With DFT (PBE), we obtain for GaFe<sub>2</sub>B<sub>2</sub> (P6<sub>3</sub>/mmc) (remark: another spin order may be lower) a total spin moment per formula unit of 2.32 μB.

Calculations on Pb<sub>2</sub>W<sub>5</sub>Ta<sub>6</sub> (I4/mmm) with r2SCAN meta-GGA yield a net moment of 0.00 μB per formula unit.

Calculations on Al<sub>2</sub>Pt<sub>2</sub>Ni<sub>2</sub>MnTi (P-4m2) with r2SCAN meta-GGA yield a net magnetic moment of 5.24 μB per formula unit.

Calculations on RhNbTa<sub>2</sub> (Fm-3m) with revTPSS yield a magnetic moment of 0.00 μB per formula unit.